[r2SCAN with HSE06 band edges] largely disordered HfSr–a-ZrO2 interface (remark: a learned potential made the glass; doubtful): p-SBH = 4.414 eV
[r2SCAN with hybrid band edges] a-B2Ti2O7/GaN interface (remark: a learned potential made the glass): hole injection barrier = 1.607 eV